{"formula": "ZrTa3Ga2", "sg": "Fmm2", "xc": "DFT (r2SCAN)", "nearest neighbours (Ga–Ga) [Å]": 2.58, "nearest neighbours (Ta–Ga) [Å]": 2.71, "nearest neighbours (Zr–Ga) [Å]": 2.76}
{"formula": "GaS", "sg": "R3m", "xc": "DFT (r2SCAN)", "density [g/cm³]": 3.75, "cohesive energy [eV/atom]": 3.67, "observed": "GaS (P63/mmc): density 3.86 g/cm³ (298 K)"}